Calculated properties

Formula	Space group	Functional	Remark	Thermoelectric power of the undoped crystal at 600 K [uV/K]	Thermoelectric power of the undoped crystal at 900 K [uV/K]
Al$_{2}$SiTe	I-42d, No. 122	r²SCAN with spin–orbit coupling	The undoped crystal's own electrons and holes change the coefficient by 10 μV/K or more up to 10¹⁸ per cm³ at 900 K, and the second set's often at heavier doping and lower temperature too. Those values hang on the gap, and on giving electrons and holes the same relaxation time. r2SCAN usually makes a gap too narrow. HSE06 gives these bands a gap of 1.45 eV	-136	-81